DFT results

When BZr (Cmcm, #63) is calculated with DFT-r2SCAN, the ρ is 6.26 g/cm³, the energy above the lowest-energy combination of other phases is 68 meV atom⁻¹, the cohesive energy is 6.67 eV/atom and the Fermi-level density of states is 0.57 per eV per atom. In experiments on BZr (cubic, Fm-3m), the density is 6.7 g/cm³ (theoretical density).
We ran r²SCAN+rVV10 on Ba2Cu2ThSe5 (C2/m) and found that its ρ is 6.50 g/cm³, its energy above the lowest-energy combination of other phases is -17 meV atom⁻¹ and its cohesive energy is 4.94 eV/atom.
We ran r²SCAN+rVV10 on ordered CdSnAs1.5P0.5 (C2, #5) and found that its ρ is 5.47 g/cm³, its energy above the lowest-energy combination of other phases is 2 meV atom⁻¹ and its cohesive energy is 2.95 eV/atom.
When CaSi2Zn2 (I4/mmm, #139) is calculated with DFT-r2SCAN, the ρ is 4.21 g/cm³.
We ran DFT-r2SCAN on Hg2K (P6/mmm, #191) and found that its ρ is 7.85 g/cm³, its cohesive energy is 0.88 eV/atom and its Fermi-level density of states is 0.508 per eV per atom. In experiments on Hg2K (α, Hg2K type, orthorhombic, Imma), the density is 7.95 g/cm³.
When amorphous SiO2-doped In2O3 (13.1 mol% SiO2) is calculated with r²SCAN+rVV10 (remark: a learned potential made the glass), the mass density is 6.58 g/cm³.
We ran r²SCAN+rVV10 on amorphous SiO2-GeO2-P2O5 (27.2 mol% GeO2 and 4.7 mol% P2O5, balance SiO2) (remark: a learned potential made the glass) and found that its mass density is 2.640 g/cm³, its Young modulus is 62.298 GPa, its mean cation coordination number is 4.041, its average nearest-neighbor bond length is 1.647 Å and its formation energy relative to the pure elements is -2.568 eV/atom.
When amorphous Hf62Ti20La10Nb8 oxide is calculated with r²SCAN+rVV10 (remark: a learned potential made the glass), the mass density is 7.640 g/cm³, the Young modulus is 128.599 GPa, the mean cation coordination number is 6.318, the average nearest-neighbor bond length is 2.116 Å and the formation energy relative to the pure elements is -3.582 eV/atom.
When MgMnO6Ti2 (R-3, #148) is calculated with r²SCAN+U, the ρ is 4.25 g/cm³ and the energy above the lowest-energy combination of other phases is 2 meV atom⁻¹.
When Pd3Sc2Ti (Cmmm, #65) is calculated with DFT-r2SCAN (remark: elastically unstable), the ρ is 7.30 g/cm³.
We ran r²SCAN+rVV10 on Cu3Ga2P4 (Amm2, #38) and found that its ρ is 5.01 g/cm³, its energy above the lowest-energy combination of other phases is 30 meV atom⁻¹, its cohesive energy is 3.90 eV/atom and its Fermi-level density of states is 0.22 per eV per atom.
When CsTe4Y (P4/nmm, #129) is calculated with r²SCAN+rVV10, the ρ is 5.71 g/cm³, the energy above the lowest-energy combination of other phases is 72 meV atom⁻¹, the cohesive energy is 3.56 eV/atom and the Fermi-level density of states is 0.18 per eV per atom.